Simulation summary

Calculations on monoclinic Sn3Se3S in P21/m, No. 11 with r²SCAN+rVV10 yield a layer electron affinity of 4.63 eV, a layer thickness between outermost nuclei of 7.40 Å, a layer spacing in the crystal of 8.79 Å and a shortest contact between layers of 3.28 Å.